Task: estimate the r2SCAN meta-GGA result for Ba₂MgH₆ [#164].
Answer: electron density-of-states effective mass 0.84 mₑ, electron effective density of states (Nc) at 300 K 1.9e+19 cm^-3, energy of the next conduction band above the lowest one 0.92 eV, effective mass of a hole (m*_h) 1.0 mₑ, valence-band density-of-states effective mass 4.0 mₑ and effective density of states for holes at T = 300 K 2e+20 cm^-3

Q: What does r2SCAN meta-GGA give for caesium gadolinium sulfate (CsGd(SO₄)₂) [#147]?
A: The electron density-of-states effective mass is 31 mₑ, the electron effective density of states (Nc) at 300 K is 4.2e+21 cm^-3, the energy distance to the next-lowest conduction band with the same spin orientation is 0.05 eV, the opposite-spin CB edge relative to the overall CB minimum is 1.43 eV, the effective mass of a hole (m*_h) is 12 mₑ and the valence-band density-of-states effective mass is 21 mₑ.

Q: What does r2SCAN meta-GGA give for LiAgCl2 [I-42d]?
A: The electron density-of-states effective mass is 0.46 mₑ, the electron effective density of states (Nc) at 300 K is 7.8e+18 cm^-3, the energy of the next conduction band above the lowest one is 2.43 eV, the effective mass of a hole (m*_h) is 4.5 mₑ, the valence-band density-of-states effective mass is 5.2 mₑ and the effective density of states for holes at T = 300 K is 3e+20 cm^-3.

Q: What does r2SCAN meta-GGA give for TlAg₂AsS₄ [#23]?
A: The electron density-of-states effective mass is 2.7 mₑ, the electron effective density of states (Nc) at 300 K is 1.1e+20 cm^-3, the energy of the next conduction band above the lowest one is 1.32 eV, the effective mass of a hole (m*_h) is 0.50 mₑ, the valence-band density-of-states effective mass is 0.49 mₑ and the effective density of states for holes at T = 300 K is 8.7e+18 cm^-3.

Q: What does r2SCAN meta-GGA give for Ba2UN3 [Cmme]?
A: The electron density-of-states effective mass is 1.1 mₑ, the electron effective density of states (Nc) at 300 K is 2.8e+19 cm^-3, the energy distance to the next-lowest conduction band with the same spin orientation is 0.29 eV, the effective mass of a hole (m*_h) is 1.2 mₑ, the valence-band density-of-states effective mass is 1.7 mₑ and the effective density of states for holes at T = 300 K is 5.7e+19 cm^-3.

Q: What does r2SCAN+U+rVV10 give for Ga₂CrCl₈ [#12]?
A: The electron density-of-states effective mass is 16 mₑ, the electron effective density of states (Nc) at 300 K is 1.5e+21 cm^-3, the energy distance to the next-lowest conduction band with the same spin orientation is 0.89 eV, the effective mass of a hole (m*_h) is 12 mₑ, the valence-band density-of-states effective mass is 7.8 mₑ and the effective density of states for holes at T = 300 K is 5.5e+20 cm^-3.

Task: estimate the r2SCAN meta-GGA result for CaZr(AsO₄)₂ [#119].
Answer: electron density-of-states effective mass 1.1 mₑ, electron effective density of states (Nc) at 300 K 3e+19 cm^-3, energy of the next conduction band above the lowest one 0.55 eV, effective mass of a hole (m*_h) 3.4 mₑ, valence-band density-of-states effective mass 5.1 mₑ and effective density of states for holes at T = 300 K 2.9e+20 cm^-3

Q: What does r2SCAN meta-GGA give for Ba₂ScNpO₆ [#12]?
A: The electron density-of-states effective mass is 2.2 mₑ, the electron effective density of states (Nc) at 300 K is 8.5e+19 cm^-3, the energy distance to the next-lowest conduction band with the same spin orientation is 0.02 eV, the opposite-spin CB edge relative to the overall CB minimum is 0.48 eV, the effective mass of a hole (m*_h) is 4.4 mₑ and the valence-band density-of-states effective mass is 2.8 mₑ.

Task: estimate the r2SCAN+rVV10 result for K2SrBr2Cl2 [C2/m].
Answer: electron density-of-states effective mass 0.40 mₑ, electron effective density of states (Nc) at 300 K 6.2e+18 cm^-3, energy of the next conduction band above the lowest one 0.63 eV, effective mass of a hole (m*_h) 2.7 mₑ, valence-band density-of-states effective mass 4.8 mₑ and effective density of states for holes at T = 300 K 2.6e+20 cm^-3

Q: What does r2SCAN meta-GGA give for BaCe2ZnN4 [Cmcm]?
A: The electron density-of-states effective mass is 11 mₑ, the electron effective density of states (Nc) at 300 K is 8.6e+20 cm^-3, the energy of the next conduction band above the lowest one is 0.00 eV, the effective mass of a hole (m*_h) is 1.7 mₑ, the valence-band density-of-states effective mass is 4.3 mₑ and the effective density of states for holes at T = 300 K is 2.3e+20 cm^-3.

Task: estimate the r2SCAN meta-GGA result for SrMnN₂ [#64].
Answer: electron density-of-states effective mass 6.8 mₑ, electron effective density of states (Nc) at 300 K 4.4e+20 cm^-3, energy distance to the next-lowest conduction band with the same spin orientation 0.04 eV, effective mass of a hole (m*_h) 1.4 mₑ, valence-band density-of-states effective mass 2.9 mₑ and effective density of states for holes at T = 300 K 1.2e+20 cm^-3

Q: What does r2SCAN+rVV10 give for C₁₀H₁₁ClO₃ [#9]?
A: The electron density-of-states effective mass is 12 mₑ, the electron effective density of states (Nc) at 300 K is 1e+21 cm^-3, the energy of the next conduction band above the lowest one is 0.00 eV, the effective mass of a hole (m*_h) is 10 mₑ, the valence-band density-of-states effective mass is 13 mₑ and the effective density of states for holes at T = 300 K is 1.2e+21 cm^-3.

Q: What does r2SCAN+rVV10 give for Fr₂AuAsCl₆ [#225]?
A: The electron density-of-states effective mass is 0.67 mₑ, the electron effective density of states (Nc) at 300 K is 1.4e+19 cm^-3, the energy of the next conduction band above the lowest one is 2.89 eV, the effective mass of a hole (m*_h) is 0.31 mₑ, the valence-band density-of-states effective mass is 0.90 mₑ and the effective density of states for holes at T = 300 K is 2.1e+19 cm^-3.

Task: estimate the r2SCAN+U+rVV10 result for CsLiMnCl₄ [#11].
Answer: electron density-of-states effective mass 2.1 mₑ, electron effective density of states (Nc) at 300 K 7.5e+19 cm^-3, energy distance to the next-lowest conduction band with the same spin orientation 0.05 eV, effective mass of a hole (m*_h) 2.8 mₑ, valence-band density-of-states effective mass 6.3 mₑ and effective density of states for holes at T = 300 K 4e+20 cm^-3

Task: estimate the r2SCAN+U result for divanadium trioxide (V₂O₃) [#1].
Answer: electron density-of-states effective mass 16 mₑ, electron effective density of states (Nc) at 300 K 1.6e+21 cm^-3, energy distance to the next-lowest conduction band with the same spin orientation 0.18 eV, effective mass of a hole (m*_h) 14 mₑ, valence-band density-of-states effective mass 13 mₑ and effective density of states for holes at T = 300 K 1.1e+21 cm^-3

Q: What does r2SCAN+rVV10 give for Y₂SiI₂ [#164]?
A: The electron density-of-states effective mass is 1.1 mₑ, the electron effective density of states (Nc) at 300 K is 3.1e+19 cm^-3, the energy of the next conduction band above the lowest one is 2.58 eV, the effective mass of a hole (m*_h) is 0.95 mₑ, the valence-band density-of-states effective mass is 2.0 mₑ and the effective density of states for holes at T = 300 K is 6.9e+19 cm^-3.

Q: What does r2SCAN meta-GGA give for Na3Ca2AmO6 [C2/m]?
A: The electron density-of-states effective mass is 4.7 mₑ, the electron effective density of states (Nc) at 300 K is 2.6e+20 cm^-3, the energy distance to the next-lowest conduction band with the same spin orientation is 0.08 eV, the opposite-spin CB edge relative to the overall CB minimum is 1.65 eV, the effective mass of a hole (m*_h) is 10 mₑ and the valence-band density-of-states effective mass is 12 mₑ.

Task: estimate the r2SCAN+rVV10 result for Na2Ag2HgCl6 [C2/m].
Answer: electron density-of-states effective mass 0.52 mₑ, electron effective density of states (Nc) at 300 K 9.5e+18 cm^-3, energy of the next conduction band above the lowest one 2.49 eV, effective mass of a hole (m*_h) 2.3 mₑ, valence-band density-of-states effective mass 4.1 mₑ and effective density of states for holes at T = 300 K 2.1e+20 cm^-3

Q: What does r2SCAN meta-GGA give for Eu₅(BO₃)₃Cl [#20]?
A: The electron density-of-states effective mass is 0.46 mₑ, the electron effective density of states (Nc) at 300 K is 7.7e+18 cm^-3, the energy distance to the next-lowest conduction band with the same spin orientation is 0.60 eV, the opposite-spin CB edge relative to the overall CB minimum is 0.31 eV, the valence-band density-of-states effective mass is 34 mₑ and the effective density of states for holes at T = 300 K is 5e+21 cm^-3.

Q: What does r2SCAN meta-GGA give for Tl₂Mn₂TiSe₄ [#12]?
A: The electron density-of-states effective mass is 2.3 mₑ, the electron effective density of states (Nc) at 300 K is 8.8e+19 cm^-3, the energy distance to the next-lowest conduction band with the same spin orientation is 0.11 eV, the effective mass of a hole (m*_h) is 2.4 mₑ, the valence-band density-of-states effective mass is 5.8 mₑ and the effective density of states for holes at T = 300 K is 3.5e+20 cm^-3.

Task: estimate the r2SCAN meta-GGA result for Ba₆CmO₈ [#225].
Answer: electron density-of-states effective mass 2.2 mₑ, electron effective density of states (Nc) at 300 K 8.4e+19 cm^-3, energy distance to the next-lowest conduction band with the same spin orientation 2.12 eV, opposite-spin CB edge relative to the overall CB minimum 2.07 eV, effective mass of a hole (m*_h) 3.3 mₑ and valence-band density-of-states effective mass 6.7 mₑ

Q: What does r2SCAN+rVV10 give for C20H14O2S2 [C2/c]?
A: The electron density-of-states effective mass is 8.8 mₑ, the electron effective density of states (Nc) at 300 K is 6.5e+20 cm^-3, the energy of the next conduction band above the lowest one is 0.00 eV, the effective mass of a hole (m*_h) is 14 mₑ, the valence-band density-of-states effective mass is 9.4 mₑ and the effective density of states for holes at T = 300 K is 7.2e+20 cm^-3.

Q: What does r2SCAN+rVV10 give for FrPbBi [#44]?
A: The electron density-of-states effective mass is 1.4 mₑ, the electron effective density of states (Nc) at 300 K is 4.2e+19 cm^-3, the energy of the next conduction band above the lowest one is 0.24 eV, the effective mass of a hole (m*_h) is 0.53 mₑ, the valence-band density-of-states effective mass is 2.8 mₑ and the effective density of states for holes at T = 300 K is 1.2e+20 cm^-3.

Q: What does r2SCAN+rVV10 give for C10H6AgNO2 [P-1]?
A: The electron density-of-states effective mass is 3.4 mₑ, the electron effective density of states (Nc) at 300 K is 1.6e+20 cm^-3, the energy of the next conduction band above the lowest one is 0.01 eV, the effective mass of a hole (m*_h) is 8.5 mₑ, the valence-band density-of-states effective mass is 9.7 mₑ and the effective density of states for holes at T = 300 K is 7.6e+20 cm^-3.

Task: estimate the r2SCAN+U result for Tl₃V₂F₇ [#139].
Answer: electron density-of-states effective mass 2.4 mₑ, electron effective density of states (Nc) at 300 K 9.4e+19 cm^-3, energy distance to the next-lowest conduction band with the same spin orientation 0.00 eV, valence-band density-of-states effective mass 49 mₑ, effective density of states for holes at T = 300 K 8.6e+21 cm^-3 and separation of the two highest valence bands in the VBM spin channel 0.00 eV

Q: What does r2SCAN+rVV10 give for Cs5H3I2 [C2/m]?
A: The electron density-of-states effective mass is 1.6 mₑ, the electron effective density of states (Nc) at 300 K is 5.1e+19 cm^-3, the energy of the next conduction band above the lowest one is 0.11 eV, the effective mass of a hole (m*_h) is 5.8 mₑ, the valence-band density-of-states effective mass is 6.2 mₑ and the effective density of states for holes at T = 300 K is 3.9e+20 cm^-3.

Task: estimate the r2SCAN+rVV10 result for C₁₈H₁₈O₄ [#2].
Answer: electron density-of-states effective mass 13 mₑ, electron effective density of states (Nc) at 300 K 1.1e+21 cm^-3, energy of the next conduction band above the lowest one 0.00 eV, effective mass of a hole (m*_h) 4.6 mₑ, valence-band density-of-states effective mass 5.4 mₑ and effective density of states for holes at T = 300 K 3.2e+20 cm^-3

Task: estimate the r2SCAN meta-GGA result for Ba₃LuB₉O₁₈ [#176].
Answer: electron density-of-states effective mass 0.55 mₑ, electron effective density of states (Nc) at 300 K 1e+19 cm^-3, energy of the next conduction band above the lowest one 0.48 eV, effective mass of a hole (m*_h) 6.1 mₑ, valence-band density-of-states effective mass 12 mₑ and effective density of states for holes at T = 300 K 1e+21 cm^-3

Q: What does r2SCAN+rVV10 give for RbNaIn2Br8 [I-4m2]?
A: The electron density-of-states effective mass is 0.43 mₑ, the electron effective density of states (Nc) at 300 K is 7e+18 cm^-3, the energy of the next conduction band above the lowest one is 0.96 eV, the effective mass of a hole (m*_h) is 5.1 mₑ, the valence-band density-of-states effective mass is 13 mₑ and the effective density of states for holes at T = 300 K is 1.2e+21 cm^-3.

Q: What does r2SCAN meta-GGA give for PuTcF₇ [#4]?
A: The electron density-of-states effective mass is 5.3 mₑ, the electron effective density of states (Nc) at 300 K is 3e+20 cm^-3, the energy distance to the next-lowest conduction band with the same spin orientation is 0.00 eV, the opposite-spin CB edge relative to the overall CB minimum is 1.36 eV, the valence-band density-of-states effective mass is 20 mₑ and the effective density of states for holes at T = 300 K is 2.3e+21 cm^-3.

Task: estimate the r2SCAN meta-GGA result for Sr₃In₂(SeO₃)₆ [#167].
Answer: electron density-of-states effective mass 2.2 mₑ, electron effective density of states (Nc) at 300 K 8.4e+19 cm^-3, energy of the next conduction band above the lowest one 0.00 eV, effective mass of a hole (m*_h) 36 mₑ, valence-band density-of-states effective mass 21 mₑ and effective density of states for holes at T = 300 K 2.4e+21 cm^-3

Task: estimate the r2SCAN meta-GGA result for Fr₃NbF₈ [#121].
Answer: electron density-of-states effective mass 7.3 mₑ, electron effective density of states (Nc) at 300 K 4.9e+20 cm^-3, energy of the next conduction band above the lowest one 1.39 eV, valence-band density-of-states effective mass 36 mₑ, effective density of states for holes at T = 300 K 5.4e+21 cm^-3 and VB1–VB2 splitting 0.00 eV